Computed values

PaCo₃P in No. 107 by DFT-r2SCAN -> states at the Fermi level per eV per atom of its element (Pa 6d) 0.32, states at the Fermi level per eV per atom of its element (Pa 5f) 0.60, states at the Fermi level per eV per atom of its element (Co 3d) 0.46, states at the Fermi level per eV per atom of its element (P 3p) 0.11